{"compound": "monoclinic zinc manganese tungsten oxide Zn₂MnWO₆", "space_group": "P2₁/c, no. 14", "method": "r²SCAN", "remark": "doubtful: it includes the strain energy of another functional's geometry", "ΔEf [eV per atom]": -1.96}
{"compound": "orthorhombic bismuth selenide Bi₂Se₃", "space_group": "Fddd, no. 70", "method": "r2SCAN+rVV10", "ΔEf [eV per atom]": -0.41, "experiment": "Bi2Se3 (R-3m): formation enthalpy = -33.5 kcal/mol (298 K, high-temperature calorimetry)"}
{"compound": "orthorhombic calcium bismuth iron oxide CaBiFeO₄", "space_group": "Pbca, no. 61", "method": "r2SCAN+U", "ΔEf [eV per atom]": -2.07}
{"compound": "monoclinic manganese scandium selenide MnSc₂Se₄", "space_group": "C2/m, no. 12", "method": "r²SCAN", "ΔEf [eV per atom]": -1.66}
{"compound": "monoclinic C₁₀H₁₀N₂O₄", "space_group": "P2₁/c, no. 14", "method": "r2SCAN+rVV10", "ΔEf [eV per atom]": -0.24}
{"compound": "monoclinic scandium lead tantalum oxide ScPb₂TaO₆", "space_group": "P2₁/c, no. 14", "method": "DFT-LDA", "remark": "doubtful: it includes the strain energy of another functional's geometry", "ΔEf [eV per atom]": -2.75}
{"compound": "BaCe(PO4)2", "space_group": "C2/c", "method": "r²SCAN", "ΔEf [eV per atom]": -3.08}
{"compound": "hexagonal Ti₄AgC₂Sb", "space_group": "P-6m2, no. 187", "method": "PET-OMat-S (machine-learned potential)", "ΔEf [eV per atom]": -0.59}